Computed values

## Sc2ZnAl5 (Pbam)
r²SCAN results
C11: 199 GPa
C12: 33.7 GPa
C13: 44.6 GPa
C22: 199 GPa
C23: 45.6 GPa
C33: 190 GPa

## MnInTeO6 (Pc)
r2SCAN+U and HSE06 results
remark: signs depend on the cell's orientation
piezo coefficient d11: -0.6 pC/N
piezo coefficient d12: 1.1 pC/N
piezo coefficient d13: -0.7 pC/N
piezo coefficient d15: -1.9 pC/N
piezo coefficient d24: -2.0 pC/N
piezo coefficient d26: -2.9 pC/N

## Y2PdPt3Si4 (P-4m2)
r²SCAN results
minimum platinum–silicon bond distance d_min: 2.39 Å
minimum palladium–silicon bond distance d_min: 2.46 Å
minimum yttrium–silicon bond distance d_min: 3.17 Å

## RbNaSe (P4/nmm)
r2SCAN+rVV10 results
electron density-of-states effective mass: 0.26 m_0
effective conduction band density of states (300 K): 3.4e+18 cm^-3
energy separation between the two lowest conduction bands: 1.23 eV
effective mass of holes: 2.0 m_0
density-of-states mass md* for holes: 3.7 m_0
VB effective density of states at 300 K: 1.8e+20 cm^-3

## SrY2MnN4 (Cmcm)
r²SCAN results
net spin moment: 0.00 μB per atom

## copper trifluoride (C2/m)
r2SCAN+rVV10 results
net spin moment: 0.00 μB per atom

## amorphous Si40N40O20, Fe dopant on a Si site (Fe_{Si}), mean value for the sites sampled
HSE06 results
remark: this method failed its lab check in oxides; a learned potential made the glass
transition level ε(−1/0) measured from the VBM: 0.92 eV
transition level ε(−1/0) measured down from the CBM: 3.77 eV
transition level ε(−2/−1) measured from the VBM: 3.22 eV
transition level ε(−2/−1) measured down from the CBM: 1.46 eV

## ordered Sr0.5Ca0.5Au2 (Immm)
r²SCAN results
5d-projected electron count per Au site in the occupied bands: 9.8
occupied Au 5d band centre relative to EF: -4.45 eV